Formula & Space group & Functional & Result \\
\hline
aluminogermanate sodalite Na$_4$Al$_3$Ge$_3$O$_{12}$Br & - & r2SCAN & mean net atomic charge of Na from Bader analysis 0.89 e; mean net atomic charge of Al from Bader analysis 2.57 e; mean net atomic charge of Ge from Bader analysis 2.52 e; mean net atomic charge of O from Bader analysis -1.50 e; mean net atomic charge of Br from Bader analysis -0.86 e \\
Cu$_3$Si & Pmmn & r2SCAN & mean net atomic charge of Cu from Bader analysis -0.01 e; mean net atomic charge of Si from Bader analysis 0.03 e \\
Sc$_6$AsS$_4$ & Cmcm & r2SCAN & mean net atomic charge of Sc from Bader analysis 1.47 e; mean net atomic charge of As from Bader analysis -2.14 e; mean net atomic charge of S from Bader analysis -1.67 e \\
C$_7$H$_{12}$AlBCl$_6$N$_2$ & P2$_1$ & r2SCAN+rVV10 & mean net atomic charge of N from Bader analysis -1.31 e; mean net atomic charge of H from Bader analysis 0.07 e; mean net atomic charge of Al from Bader analysis 2.46 e; mean net atomic charge of B from Bader analysis 2.11 e; mean net atomic charge of C from Bader analysis 0.27 e; mean net atomic charge of Cl from Bader analysis -0.79 e \\
Y4GaSe3 & Cmmm & r2SCAN & mean net atomic charge of Y from Bader analysis 1.71 e; mean net atomic charge of Ga from Bader analysis -2.14 e; mean net atomic charge of Se from Bader analysis -1.56 e \\
Fe$_{14}$RhIr & P4/mmm & r2SCAN & mean net atomic charge of Fe from Bader analysis 0.15 e; mean net atomic charge of Rh from Bader analysis -0.86 e; mean net atomic charge of Ir from Bader analysis -1.25 e \\
Mg$_4$HfNb$_3$N$_8$ & R-3m & r2SCAN & mean net atomic charge of Mg from Bader analysis 1.73 e; mean net atomic charge of Hf from Bader analysis 2.29 e; mean net atomic charge of Nb from Bader analysis 2.14 e; mean net atomic charge of N from Bader analysis -1.95 e \\
NaPuGe$_2$Br$_8$ & P-1 & r2SCAN+U & mean net atomic charge of Na from Bader analysis 0.88 e; mean net atomic charge of Pu from Bader analysis 1.95 e; mean net atomic charge of Ge from Bader analysis 1.04 e; mean net atomic charge of Br from Bader analysis -0.61 e \\